| Crystal | Space group | System | Theory | Remark | Result | measured |
|---|---|---|---|---|---|---|
| orthorhombic Ba1 In2 Rh1 | No. 63 | - | DFT-r2SCAN | - | reflectance at 450 nm 45 %; reflectance at 550 nm 48 %; reflectance at 633 nm 53 %; reflectance at 650 nm 54 % | - |
| orthorhombic As1 Be1 P1 Si1 | No. 24 | niobium-for-silicon substitution | DD-RSH-CAM | - | (1+/0) level relative to the valence band maximum 0.42 eV; (1+/0) level's depth below the conduction band minimum 1.17 eV; (0/1−) level relative to the valence band maximum 1.26 eV; (0/1−) level's depth below the conduction band minimum 0.33 eV | - |
| monoclinic As4 Hf1 Ni3 Pd1 Zr2 | No. 6 | holes in the valence band | HSE06 + SOC | - | Seebeck coefficient (1e+18 cm⁻³ doping, 300 K) 6 μV/K; Seebeck coefficient (1e+19 cm⁻³ doping, 300 K) 6 μV/K; Seebeck coefficient (1e+20 cm⁻³ doping, 300 K) 9 μV/K; Seebeck coefficient (1e+21 cm⁻³ doping, 300 K) 13 μV/K | - |
| cubic Al1 Fe1 Hf1 Ir1 | No. 216 | holes in the valence band | r2SCAN + SOC | The undoped crystal's own electrons and holes change the coefficient by 10 μV/K or more up to 10¹⁹ per cm³ at 600 K and up to 10²⁰ at 900 K, and the second set's often at heavier doping and lower temperature too. Those values hang on the gap, and on giving electrons and holes the same relaxation time. HSE06 gives these bands a gap of 1.40 eV | peak thermoelectric power factor per relaxation time at 300 K for a thermopower magnitude of 100 μV/K or more 4.9 ×10¹⁰ W/(m K² s); peak thermoelectric power factor per relaxation time at 600 K for a thermopower magnitude of 100 μV/K or more 18 ×10¹⁰ W/(m K² s) | - |
| La2GdSb3 | P-3m1 | - | DFT-HSE06 | - | calculated bandgap 0.0 eV | - |
| SrIr2Al2 | P4/nmm | - | DFT-r2SCAN | - | mean net atomic charge of Sr from Bader analysis 1.40 e; mean net atomic charge of Ir from Bader analysis -2.60 e; mean net atomic charge of Al from Bader analysis 1.90 e | - |
| monoclinic Ag1 Ga1 Se1 Te1 | No. 9 | vacancy on the tellurium sublattice | r2SCAN+rVV10 with HSE06 band edges | - | ZPL for capture of a valence-band hole (initial charge state -1) 0.84 eV; lattice relaxation energy for hole capture by the -1 charge state 0.20 eV; average phonon energy ⟨ħω⟩ for hole trapping at a defect of charge -1 16 meV; lower bound on the Huang–Rhys factor S for hole capture in charge state -1 12.1; classical hole capture barrier (q = -1) 0.53 eV; emission maximum assuming radiative hole capture by a center of charge -1 0.65 eV | - |
| Cu2Sb-type manganese aluminum germanide | No. 129 | +0.5% strain applied along the [100] axis | TASK | - | magnetic moment 1.0 μB/atom | unstrained MnAlGe (Cu2Sb type, P4/nmm): saturation moment per atom = 0.567 μB (spontaneous moment) |
| monoclinic Li1 Na2 Se6 Y3 | No. 12 | - | r2SCAN+rVV10 | - | frequency of the highest phonon mode 255 cm-1; frequency of the uppermost LO branch as q → 0 255 cm-1; average phonon frequency ⟨ω⟩ 142 cm-1; first-moment Debye temperature 273 K; largest gap in the phonon spectrum 0 cm-1; E_ZPE 26.5 meV/atom | - |
| Co3Ge2 | R-3m | (01-12) surface, ending in Co over Ge | DFT-r2SCAN | - | outward displacement of the outermost Co atoms relative to the slab centre -0.07 angstrom | - |
| chalcopyrite lithium gallium telluride | - | at 300 kelvin | r2SCAN+rVV10 | - | cubic-to-harmonic force ratio in percent at classical thermal displacements 22; 4ph percentage of the scattering rate of heat-carrying modes 20; wave-like tunneling share of κL in percent 1 | - |
| monoclinic Cu2 Gd1 O4 | No. 15 | at 600 kelvin | DFT-r2SCAN | - | a-axis lattice thermal conductivity 6.5 W m-1 K-1; lattice thermal conductivity κl in the b direction 7.4 W m-1 K-1; κ_lat (c axis) 6.6 W m-1 K-1 | - |